formula	symmetry	method	remark	result
MoNbS2Se2	#156	PBE+D3(BJ)	-	volume of the unit cell 114.7 Å³; number of atoms in the cell 6
barium gold silicide BaAu2Si2	#139	PET-MAD-S 1.6 (machine-learned potential)	-	volume of the unit cell (Z = 2) 212.7 Å³
C3H10NI	#11	r²SCAN+rVV10	-	volume of the unit cell (Z = 2) 300.6 Å³; volume per atom 10.02 Å³
CdSiAsP	#9	r2SCAN	-	volume of the unit cell 360.5 Å³; number of formula units Z 4
stannite Cu2CdSnSe4	I-42m	PBEsol	-	volume of the unit cell (Z = 2) 385.3 Å³
BaCa2MgSi2O8	P-3	r²SCAN+rVV10	-	volume of the unit cell (Z = 1) 171.5 Å³; volume per atom 12.25 Å³
Pt-Zn-Cu-Al compound Pt4ZnCuAl2	#65	HSEsol	-	volume of the unit cell 218.9 Å³; number of atoms in the cell 16; volume per atom 13.68 Å³
hafnium nickel phosphide Hf2NiP	#11	HSE06	-	volume of the unit cell (8 atoms) 129.0 Å³
In8P5As3	Pm	SevenNet-0+D3(BJ) (machine-learned potential)	-	volume of the unit cell 421.7 Å³; number of formula units Z 1
lead tin zinc sulfide PbSn2ZnS4	#1	PBEsol	-	volume of the unit cell (8 atoms) 191.9 Å³
yttrium iron arsenide YFe4As2	#58	r2SCAN	-	volume of the unit cell 212.0 Å³; number of formula units Z 2; volume per atom 15.14 Å³
Ti2Ir2SiGe	#31	HSE06	-	volume of the unit cell (12 atoms) 176.3 Å³; volume per atom 14.69 Å³
HgSc2SiO6	#2	r²SCAN+rVV10	-	volume of the unit cell (Z = 2) 233.6 Å³
Pt8GaGe2	Immm	HSE06	-	volume of the unit cell (Z = 2) 337.5 Å³
Ba4Zn2O	P4/nmm	PBEsol	-	volume of the unit cell 432.9 Å³; number of formula units Z 2
Ti4SnO10	P-421m	r2SCAN	-	volume of the unit cell (30 atoms) 322.5 Å³
Rb2PtAs2	Cmcm	PBE	-	volume of the unit cell 642.0 Å³; number of atoms in the cell 20
VSn2S3Te2Se	#8	rev-vdW-DF2	-	volume of the unit cell 453.4 Å³; number of formula units Z 2
lithium chloride LiCl	#205	r²SCAN0	-	volume of the unit cell (Z = 8) 305.6 Å³; volume per atom 19.10 Å³
Co-Cu compound CoCu	#156	MEAM (force field)	-	volume of the unit cell 69.12 Å³; number of atoms in the cell 6; volume per atom 11.52 Å³
MgAg2PbS4	P-42m	PET-OMAD-S (machine-learned potential)	-	volume of the unit cell 192.2 Å³; number of atoms in the cell 8
Zn2CdSb2P4	P-42m	optB88-vdW	-	volume of the unit cell (9 atoms) 231.0 Å³
copper zinc silicide Cu4Zn5Si	#12	r2SCAN	-	volume of the unit cell 270.0 Å³; number of atoms in the cell 20
SrMoO3	I4/mcm	r2SCAN	-	volume of the unit cell (Z = 4) 251.6 Å³; volume per atom 12.58 Å³
LuScMg4Rh4	Amm2	r2SCAN	-	volume of the unit cell (Z = 2) 355.8 Å³; volume per atom 17.79 Å³
HgZn7S6Se2	#156	PBEsol	-	volume of the unit cell 331.4 Å³; number of formula units Z 1
VPd9Al2	P4/mmm	r2SCAN	-	volume of the unit cell (12 atoms) 173.8 Å³
calcium magnesium nickel selenide CaMg2NiSe4	#69	PBEsol	doubtful: it relaxed to a cell whose proportions differ from the given one's by over 8%	volume of the unit cell (Z = 4) 648.6 Å³
francium cesium iodide FrCs3I4	#65	HSE06	-	volume of the unit cell (Z = 2) 969.2 Å³
Y-Cu-Ga compound Y2Cu2Ga	#15	r2SCAN	-	volume of the unit cell (20 atoms) 390.8 Å³
Cs4NiO2Br3	#2	r2SCAN	-	volume of the unit cell (Z = 2) 746.4 Å³; volume per atom 37.32 Å³
Ti8Nb3SbO26	#10	r2SCAN	-	volume of the unit cell (Z = 2) 967.5 Å³